DFT results

formula	space group	functional	result
WSiC2	P3m1	LDA	density of states within about 0.2 eV of the Fermi level 0.264 states/eV per atom; mean Fermi velocity 4.635 10⁵ m/s
hexagonal MoNb2N3	P-6m2	r2SCAN	density of states within about 0.2 eV of the Fermi level 0.372 states/eV per atom; Drude plasma energy (mean over directions) 4.027 eV; Drude plasma energy (in the basal plane) 4.349 eV; Drude plasma energy (along c) 3.290 eV; resistivity times mean free path, ρλ (mean over directions) 12.36 10⁻¹⁶ Ω m²; resistivity times mean free path, ρλ (in the basal plane) 10.96 10⁻¹⁶ Ω m²